We ran r2SCAN on a (001)-oriented surface of tetragonal Pd4CuGaP (#123) (remark: on (001), S next to Pd, H to P) and found that its activation barrier Ea for H2S(ads) dissociation calculated with the r2SCAN functional is 0.48 eV, its r²SCAN barrier height Eb for dissociative chemisorption of gaseous H2S is 0.18 eV, its dissociative chemisorption energy of H2S with fragments on neighbouring sites at the r²SCAN level is -0.73 eV and its r2SCAN transition-state energy for H2S dissociation is 0.178 eV.

We ran LDA on rhombohedral Cu3Ni (#166) and found that its DOS within ~0.2 eV of EF is 0.502 states/eV per atom and its mean Fermi velocity ⟨vF⟩ is 5.555 10⁵ m/s.

When orthorhombic Na2Hg(HF2)F4 (#58) is calculated with r2SCAN, the effective mass of electrons is 20.00 m_0.

We ran r2SCAN+rVV10 on monoclinic RhF4 (#14) and found that its hole DOS mass mdh is 17 m_0, its NV (300 K) is 1.7e+21 cm⁻³ and its ΔE to next VB (same spin) is 0.00 eV.

When Na3CeY2S6 (C2/m) is calculated with r2SCAN, the Ce 5d electron count per atom (filled states) is 1.8, the Ce 4f electron count per atom (filled states) is 1.2, the Ce 4f-band center vs. VBM (occupied states) is -0.30 eV, the Y 4d electron count per atom (filled states) is 1.7, the S 3p electron count per atom (filled states) is 4.9 and the S 3p-band center vs. VBM (occupied states) is -3.33 eV.

We ran r2SCAN+rVV10 on Pna21 CdP2(100) with a P-3m1 PtSe2(0001) overlayer (remark: this method failed a lab check: work of separation) and found that its work per unit area to separate the interface into two free surfaces is 0.42 J/m2.

We ran r2SCAN on tetragonal CaYAlO4 (#107) and found that its shear modulus is 116 GPa, its Young's modulus is 287 GPa, its Poisson's ratio is 0.23, its density is 4.67 g/cm3, its bulk modulus (K) is 180 GPa and its elastic anisotropy (universal index) is 0.07.

When monoclinic MnFe3CoNi (#6) (using the MnFe3PdNi cell parameters) is calculated with PBEsol, the nearest-neighbor distance averaged over all atoms is 2.466 Å and the ⟨dNN⟩ (Co site, 12-fold coordination) is 2.548 Å.

We ran r2SCAN on tetragonal Ru5CuSi4 (#123) and found that its calculated band gap is 0.00 eV.

We ran r2SCAN on a neutral La interstitial in La2Ta2O5Se2 (I4/mmm) (33-atom cell) and found that its largest displacement magnitude among host-lattice atoms is 0.177 Å.

We ran PBEsol on Hg substituting for Zn in ScAuZnIn (F-43m) (1 in 8) and found that its ΔE_sub is 0.03 eV.

When Sr3B2N4 (Pm-3m) is calculated with r2SCAN, the formation energy from the elements is -1.28 eV/atom.

We ran HSE06 + spin-orbit coupling on holes in tetragonal SrZnF4 (#88) (remark: The holes are so heavy that they may hop rather than move in bands, which the calculation assumes) and found that its maximum power factor per unit relaxation time (PF/τ) at room temperature is 7.8 ×10¹⁰ W/(m K² s), its maximum power factor per unit relaxation time (PF/τ) at 600 K is 12 ×10¹⁰ W/(m K² s) and its maximum power factor per unit relaxation time (PF/τ) at 900 K is 13 ×10¹⁰ W/(m K² s).

When Ba2CuZn3Ga4 (P-4m2) is calculated with r2SCAN, the reflectance (λ = 450 nm) is 51 %, the reflectance (λ = 550 nm) is 53 %, the reflectance (λ = 633 nm) is 59 % and the reflectance (λ = 650 nm) is 61 %.

When orthorhombic Rb2MnSnTe4 (#70) is calculated with r2SCAN+rVV10, the average Bader charge of Rb is 0.82 e, the average Bader charge of Mn is 0.93 e, the average Bader charge of Sn is 0.71 e and the average Bader charge of Te is -0.82 e.

We ran PBEsol on tetragonal Pt2NiPdGe2 (#115) and found that its cell parameter a is 3.679 Å, its c lattice constant is 6.330 Å, its density is 13.58 g/cm3 and its nearest-neighbor distance averaged over all atoms is 2.425 Å.

When rhombohedral Ca3Pt8Ag (#160) is calculated with r2SCAN, the Pt 5d electron count per atom (filled states) is 9.1, the occupied Pt 5d band center relative to the Fermi level is -3.30 eV, the Ag 4d electron count per atom (filled states) is 9.9 and the occupied Ag 4d band center relative to the Fermi level is -4.35 eV.

When tetragonal MgAgZn2 (#119) is calculated with r2SCAN, the formation energy from the elements is -0.07 eV/atom.

When tetragonal ZrCo4Zn8 (#139) is calculated with r2SCAN, the smallest cobalt–cobalt separation d_min is 2.42 Å, the Co–Zn nearest-neighbor distance is 2.46 Å and the Zr–Zn nearest-neighbor distance is 2.89 Å.

When monoclinic C9H4MnN2O4 (#14) is calculated with r2SCAN + spin-orbit coupling, the anisotropy constant K is 0.038 MJ/m³ and the magnetic anisotropy energy (MAE) is 0.047 meV per magnetic atom.

We ran r2SCAN+U on SrAgCu2F8 (I-4) and found that its μ0M is 0.072 T.

We ran r2SCAN on orthorhombic Ti3GeC (#62) and found that its plasma energy is 3.24 eV, its root mean square (RMS) electron velocity on the Fermi surface is 3.15 ×10⁵ m/s, its resistivity–mean free path product (ρλ) is 15.7 ×10⁻¹⁶ Ω m², its plasma frequency along the direction where it is lowest is 1.55 eV, its maximum plasma energy ħω_p is 4.85 eV and its ρ × λ (best axis) is 7.45 ×10⁻¹⁶ Ω m².

We ran r2SCAN+rVV10 on P21/c As2Se3(010) with an I-42d SiO2(100) overlayer and found that its minimum distance across the interface d_min is 1.78 Å.

When cubic ZrCo4Ga (#216) is calculated with r2SCAN + spin-orbit coupling, the spin-only saturation magnetization μ₀M_s is 0.94 T.